{"formula": "MgVP4O12", "sg": "C2/c, No. 15", "xc": "HSE06 hybrid DFT", "calculated band-gap energy [eV]": 3.9}
{"formula": "Sr3Pa2PuAs6", "sg": "C2/m, No. 12", "xc": "HSE06 hybrid DFT", "calculated band-gap energy [eV]": 0.0}